| compound | space group | functional | explicit (electron-phonon) part of the temperature derivative of the energy gap at 300 K [meV/K] | band gap ZPR at fixed lattice parameters [meV] | explicit electron-phonon contribution to the Eg shift at 300 K (zero-point plus thermal) [meV] |
|---|---|---|---|---|---|
| Ba2ZnTeO6 | Fm-3m | r2SCAN | -0.36 | -309 | -359 |